compound, symmetry, theory, average volume per atom [Å^3/atom]
Al₂As₃B₄P₃, "Cm, no. 8", HSE06, 15.4
ThTcCo3, P-6m2, r2SCAN, 16.7
Zr4Nb4Al3Ga, Amm2, PBEsol, 18.8
MgPd₄Sc₃, "R3̄m, no. 166", r2SCAN, 17.4
Ac₃AuS₇Si, "P6₃, no. 173", r²SCAN+rVV10, 24.6
Hf2V3Pt, R-3m, PET-OMAD-S (machine-learned potential), 15.9
La₂Sb₂Si₃Sn, "Fmmm, no. 69", HSE06, 23.8
Fe₂NiSe₄, "C2/m, no. 12", r2SCAN, 18.4